formula, space group, theory, remark, result
Fe₃Co₃Si₂, "R3m, #160", DFT (PBEsol), -, total spin moment 10.41 μB/formula unit
sodalite-type zinc oxide, -, DFT (r2SCAN), -, magnetic moment 0.00 μB/formula unit
Li₂Cr₃RuO₈, "R3m, #160", DFT (r2SCAN), -, magnetic moment 0.00 μB per formula unit
SrBi₂Al₂O₇, "C2/m, #12", DFT (r2SCAN), -, net moment per formula unit 0.00 μB
strontium peroxide, "Immm, #71", DFT (r2SCAN), -, net magnetic moment 0.00 μB/formula unit
Cs₂BaCeO₄, "I4̄, #82", DFT (r2SCAN), -, magnetic moment 0.00 μB per formula unit
Rh3Co4Ni, Pmm2, DFT (r2SCAN), another spin order may be lower, total magnetic moment per formula unit 10.87 μB
CaFe2O4-type BaGd₂O₄, -, DFT (r2SCAN), -, total spin moment 0.00 μB per formula unit
Sr3RhTiO7, I4mm, DFT (r2SCAN), -, total magnetic moment per formula unit 1.09 μB
Ba₂IrScO₆, "Fm3̄m, #225", BLYP, -, magnetic moment 1.88 μB/formula unit
wurtzite-stannite Cu₂MgSiSe₄, -, DFT (PBE), -, total magnetic moment per formula unit 0.00 μB
Lu₅Rh₃, "P6₃/mcm, #193", DFT (r2SCAN), the magnetic order is undecided, net magnetic moment 0.6 μB/formula unit